Calculated properties

According to r2SCAN+D3(BJ)-ATM, the P_Mg defect in calcium titanate-type MgAl2O4 (on 1 of 10 sublattice sites) (remark: doubtful) has a calculated largest spacing between adjacent energy levels near the Fermi level of 2.374 eV.